Cu4 Mg1 P2 in R-3m, No. 166
functional: r2SCAN
hull distance: 66 meV per atom
cohesive energy: 3.64 eV per atom
DOS at E_F: 0.15 per eV per atom
Sommerfeld parameter γ from the bare DOS at E_F: 2.45 mJ/(mol K²)
density: 5.91 g cm⁻³

Ag2InSn in Amm2
functional: r2SCAN
hull distance: 94 meV per atom
cohesive energy: 2.80 eV per atom
DOS at E_F: 0.33 per eV per atom
Sommerfeld parameter γ from the bare DOS at E_F: 3.16 mJ/(mol K²)
density: 8.64 g cm⁻³
SOC-corrected formation energy: 0.053 eV per atom

Cu4 Ti3 in I4/mmm, No. 139
functional: r2SCAN
hull distance: 0.0 meV per atom
cohesive energy: 4.37 eV per atom
DOS at E_F: 0.35 per eV per atom
Sommerfeld parameter γ from the bare DOS at E_F: 5.81 mJ/(mol K²)
density: 6.89 g cm⁻³

Ba2 Ge1 In3 Pt4 in P-4m2, No. 115
functional: r2SCAN
hull distance: 61 meV per atom
cohesive energy: 4.56 eV per atom
DOS at E_F: 0.48 per eV per atom
Sommerfeld parameter γ from the bare DOS at E_F: 11.4 mJ/(mol K²)
density: 10.32 g cm⁻³
SOC-corrected formation energy: -0.734 eV per atom

Co3 Ge1 La6 in P2_1/m, No. 11
functional: r2SCAN
hull distance: 154 meV per atom
cohesive energy: 4.29 eV per atom
DOS at E_F: 0.54 per eV per atom
Sommerfeld parameter γ from the bare DOS at E_F: 12.8 mJ/(mol K²)
density: 6.60 g cm⁻³

Ni7 Yb2 in R-3m, No. 166
functional: r2SCAN
hull distance: 0.0 meV per atom
cohesive energy: 4.32 eV per atom
DOS at E_F: 1.67 per eV per atom
Sommerfeld parameter γ from the bare DOS at E_F: 35.37 mJ/(mol K²)
density: 10.26 g cm⁻³
SOC-corrected formation energy: -0.276 eV per atom

Pt2TiGa in P63/mmc
functional: r2SCAN
hull distance: 0.0 meV per atom
cohesive energy: 5.62 eV per atom
DOS at E_F: 0.48 per eV per atom
Sommerfeld parameter γ from the bare DOS at E_F: 4.48 mJ/(mol K²)
density: 13.18 g cm⁻³
SOC-corrected formation energy: -0.884 eV per atom

alpha-VIr
functional: r2SCAN
hull distance: 0.0 meV per atom
cohesive energy: 6.50 eV per atom
DOS at E_F: 0.40 per eV per atom
Sommerfeld parameter γ from the bare DOS at E_F: 1.90 mJ/(mol K²)
density: 14.86 g cm⁻³
SOC-corrected formation energy: -0.601 eV per atom

Sc6Ni2Sn in Immm
functional: r2SCAN
hull distance: 13 meV per atom
cohesive energy: 4.53 eV per atom
DOS at E_F: 0.52 per eV per atom
Sommerfeld parameter γ from the bare DOS at E_F: 10.98 mJ/(mol K²)
density: 4.55 g cm⁻³
SOC-corrected formation energy: -0.448 eV per atom

ScRh2Ga in Fm-3m
functional: r2SCAN
hull distance: 0.0 meV per atom
cohesive energy: 5.47 eV per atom
DOS at E_F: 0.13 per eV per atom
Sommerfeld parameter γ from the bare DOS at E_F: 1.20 mJ/(mol K²)
density: 9.00 g cm⁻³

Ga2 Pd9 Te1 in P4/mmm, No. 123
functional: r2SCAN
hull distance: 59 meV per atom
cohesive energy: 4.11 eV per atom
DOS at E_F: 0.66 per eV per atom
Sommerfeld parameter γ from the bare DOS at E_F: 18.7 mJ/(mol K²)
density: 11.08 g cm⁻³
SOC-corrected formation energy: -0.368 eV per atom

Bi1 P1 Zr2 in R3m, No. 160
functional: r2SCAN
hull distance: 44 meV per atom
cohesive energy: 5.34 eV per atom
DOS at E_F: 0.09 per eV per atom
Sommerfeld parameter γ from the bare DOS at E_F: 0.88 mJ/(mol K²)
density: 7.96 g cm⁻³
SOC-corrected formation energy: -1.065 eV per atom

Fe1 Se2 Y6 in P-62m, No. 189
functional: r2SCAN
hull distance: 153 meV per atom
cohesive energy: 4.57 eV per atom
DOS at E_F: 0.61 per eV per atom
Sommerfeld parameter γ from the bare DOS at E_F: 13.05 mJ/(mol K²)
density: 5.50 g cm⁻³

Fe6 Ga1 Si1 in P4/mmm, No. 123
functional: r2SCAN
hull distance: 2 meV per atom
cohesive energy: 4.61 eV per atom
DOS at E_F: 0.42 per eV per atom
Sommerfeld parameter γ from the bare DOS at E_F: 7.84 mJ/(mol K²)
density: 7.62 g cm⁻³

ordered LaAs0.8P0.2 in Immm, No. 71
functional: r2SCAN+rVV10
hull distance: 2 meV per atom
cohesive energy: 5.52 eV per atom
DOS at E_F: 0.02 per eV per atom
Sommerfeld parameter γ from the bare DOS at E_F: 0.10 mJ/(mol K²)
density: 5.85 g cm⁻³

Bi1 Pt2 Sc2 in P4/mbm, No. 127
functional: r2SCAN
hull distance: 94 meV per atom
cohesive energy: 5.41 eV per atom
DOS at E_F: 0.46 per eV per atom
Sommerfeld parameter γ from the bare DOS at E_F: 5.40 mJ/(mol K²)
density: 11.53 g cm⁻³
SOC-corrected formation energy: -1.015 eV per atom

PtRhSe4 in P2/m
functional: r2SCAN+rVV10
hull distance: 18 meV per atom
cohesive energy: 4.26 eV per atom
DOS at E_F: 0.25 per eV per atom
Sommerfeld parameter γ from the bare DOS at E_F: 3.54 mJ/(mol K²)
density: 8.54 g cm⁻³
SOC-corrected formation energy: -0.463 eV per atom

Ir2 Mg1 Zn6 in R-3m, No. 166
functional: r2SCAN
hull distance: 96 meV per atom
cohesive energy: 2.97 eV per atom
DOS at E_F: 0.26 per eV per atom
Sommerfeld parameter γ from the bare DOS at E_F: 5.58 mJ/(mol K²)
density: 10.61 g cm⁻³
SOC-corrected formation energy: -0.210 eV per atom

Ag1 Au3 Cu4 in I4/mmm, No. 139
functional: r2SCAN
hull distance: 32 meV per atom
cohesive energy: 3.61 eV per atom
DOS at E_F: 0.28 per eV per atom
Sommerfeld parameter γ from the bare DOS at E_F: 5.36 mJ/(mol K²)
density: 13.65 g cm⁻³
SOC-corrected formation energy: -0.034 eV per atom

Ba4 Ga3 Si1 in Pmm2, No. 25
functional: r2SCAN
hull distance: 35 meV per atom
cohesive energy: 3.14 eV per atom
DOS at E_F: 0.40 per eV per atom
Sommerfeld parameter γ from the bare DOS at E_F: 7.60 mJ/(mol K²)
density: 4.69 g cm⁻³

Mg1 Sc1 Zr2 in P4/mmm, No. 123
functional: r2SCAN
hull distance: 92 meV per atom
cohesive energy: 4.22 eV per atom
DOS at E_F: 1.27 per eV per atom
Sommerfeld parameter γ from the bare DOS at E_F: 11.96 mJ/(mol K²)
density: 4.54 g cm⁻³

Hf2ZnC in R3m
functional: r2SCAN
hull distance: 131 meV per atom
cohesive energy: 6.03 eV per atom
DOS at E_F: 0.68 per eV per atom
Sommerfeld parameter γ from the bare DOS at E_F: 6.36 mJ/(mol K²)
density: 11.03 g cm⁻³
SOC-corrected formation energy: -0.578 eV per atom

Ge1 Sc1 Ta1 in I4/mmm, No. 139
functional: r2SCAN
hull distance: 23 meV per atom
cohesive energy: 5.93 eV per atom
DOS at E_F: 0.67 per eV per atom
Sommerfeld parameter γ from the bare DOS at E_F: 4.77 mJ/(mol K²)
density: 8.74 g cm⁻³
SOC-corrected formation energy: -0.643 eV per atom

Mg2 Sc2 Zn15 in R-3m, No. 166
functional: r2SCAN
hull distance: 38 meV per atom
cohesive energy: 1.96 eV per atom
DOS at E_F: 0.27 per eV per atom
Sommerfeld parameter γ from the bare DOS at E_F: 12.0 mJ/(mol K²)
density: 6.32 g cm⁻³

Ca1 Cu1 Ni1 P2 in I-4m2, No. 119
functional: r2SCAN
hull distance: 8 meV per atom
cohesive energy: 4.27 eV per atom
DOS at E_F: 0.25 per eV per atom
Sommerfeld parameter γ from the bare DOS at E_F: 2.90 mJ/(mol K²)
density: 5.09 g cm⁻³

Ag1 Ba1 Ga2 Si1 in Imm2, No. 44
functional: r2SCAN
hull distance: 45 meV per atom
cohesive energy: 3.42 eV per atom
DOS at E_F: 0.29 per eV per atom
Sommerfeld parameter γ from the bare DOS at E_F: 3.40 mJ/(mol K²)
density: 6.22 g cm⁻³

Ag1 As4 Ni1 Sr2 in Amm2, No. 38
functional: r2SCAN
hull distance: 87 meV per atom
cohesive energy: 3.52 eV per atom
DOS at E_F: 0.46 per eV per atom
Sommerfeld parameter γ from the bare DOS at E_F: 8.72 mJ/(mol K²)
density: 6.11 g cm⁻³

Ga4 Pt4 Rh5 in I4/m, No. 87
functional: r2SCAN
hull distance: 35 meV per atom
cohesive energy: 5.19 eV per atom
DOS at E_F: 0.82 per eV per atom
Sommerfeld parameter γ from the bare DOS at E_F: 25.2 mJ/(mol K²)
density: 14.06 g cm⁻³
SOC-corrected formation energy: -0.457 eV per atom

Sr2Mg17 in P63/mmc
functional: r2SCAN
hull distance: 0.0 meV per atom
cohesive energy: 1.77 eV per atom
DOS at E_F: 0.45 per eV per atom
Sommerfeld parameter γ from the bare DOS at E_F: 20.3 mJ/(mol K²)
density: 2.00 g cm⁻³

Bi1 In2 Pt3 in Cmcm, No. 63
functional: r2SCAN
hull distance: 7 meV per atom
cohesive energy: 4.53 eV per atom
DOS at E_F: 0.38 per eV per atom
Sommerfeld parameter γ from the bare DOS at E_F: 5.46 mJ/(mol K²)
density: 13.44 g cm⁻³
SOC-corrected formation energy: -0.448 eV per atom

Ti8Ge2C3N3 in P-3m1
functional: r2SCAN
hull distance: 21 meV per atom
cohesive energy: 6.44 eV per atom
DOS at E_F: 0.31 per eV per atom
Sommerfeld parameter γ from the bare DOS at E_F: 11.8 mJ/(mol K²)
density: 5.52 g cm⁻³

Ca3 Ge3 Rh1 in Cmcm, No. 63
functional: r2SCAN
hull distance: 61 meV per atom
cohesive energy: 4.06 eV per atom
DOS at E_F: 0.49 per eV per atom
Sommerfeld parameter γ from the bare DOS at E_F: 8.12 mJ/(mol K²)
density: 4.76 g cm⁻³